DFT results

Compound  Space group  Theory  Result
SrCaAu<sub>2</sub>As<sub>2</sub>  P-3m1  r2SCAN meta-GGA  mean Bader basin volume (Sr) 18.9 Å³; mean Bader basin volume (Ca) 13.8 Å³; mean Bader basin volume (Au) 27.4 Å³; mean Bader basin volume (As) 26.8 Å³
ordered NaI<sub>0.75</sub>Br<sub>0.25</sub>  P2/c  r²SCAN+rVV10  mean Bader basin volume (Na) 10.0 Å³; mean Bader basin volume (I) 54.0 Å³; mean Bader basin volume (Br) 45.6 Å³
K<sub>3</sub>CaMg<sub>2</sub>F<sub>9</sub>  P-3m1  r2SCAN meta-GGA  mean Bader basin volume (K) 18.4 Å³; mean Bader basin volume (Ca) 10.9 Å³; mean Bader basin volume (Mg) 4.4 Å³; mean Bader basin volume (F) 14.9 Å³
BaLa<sub>2</sub>Se<sub>4</sub>  I-42d  r²SCAN+rVV10  mean Bader basin volume (Ba) 24.9 Å³; mean Bader basin volume (La) 22.1 Å³; mean Bader basin volume (Se) 32.3 Å³
Y3Cu4Sn4  Immm  r2SCAN meta-GGA  mean Bader basin volume (Y) 16.5 Å³; mean Bader basin volume (Cu) 16.5 Å³; mean Bader basin volume (Sn) 27.7 Å³
FeCo<sub>6</sub>Pt<sub>12</sub>  R-3  r2SCAN meta-GGA  mean Bader basin volume (Fe) 9.5 Å³; mean Bader basin volume (Co) 10.1 Å³; mean Bader basin volume (Pt) 16.4 Å³
Sm6Co2Ga  Immm  r2SCAN meta-GGA  mean Bader basin volume (Sm) 25.0 Å³; mean Bader basin volume (Co) 23.8 Å³; mean Bader basin volume (Ga) 35.0 Å³
Ni5SiP  P4/mmm  r2SCAN meta-GGA  mean Bader basin volume (Ni) 10.5 Å³; mean Bader basin volume (Si) 11.3 Å³; mean Bader basin volume (P) 12.5 Å³
C16H14ClNO  P21  r²SCAN+rVV10  mean Bader basin volume (C) 10.0 Å³; mean Bader basin volume (H) 6.4 Å³; mean Bader basin volume (O) 13.2 Å³; mean Bader basin volume (N) 11.2 Å³; mean Bader basin volume (Cl) 29.4 Å³
Ba<sub>3</sub>AgBi<sub>6</sub>Se<sub>13</sub>  P2<sub>1</sub>/m  r²SCAN+rVV10  mean Bader basin volume (Ag) 19.7 Å³; mean Bader basin volume (Ba) 27.1 Å³; mean Bader basin volume (Bi) 24.2 Å³; mean Bader basin volume (Se) 32.7 Å³
CaSbO2At  Cmcm  r2SCAN meta-GGA  mean Bader basin volume (Ca) 13.6 Å³; mean Bader basin volume (Sb) 19.0 Å³; mean Bader basin volume (O) 14.5 Å³; mean Bader basin volume (At) 45.7 Å³
NaMgTiCl<sub>6</sub>  C2/c  r²SCAN+U  mean Bader basin volume (Na) 9.7 Å³; mean Bader basin volume (Mg) 5.5 Å³; mean Bader basin volume (Ti) 9.5 Å³; mean Bader basin volume (Cl) 31.5 Å³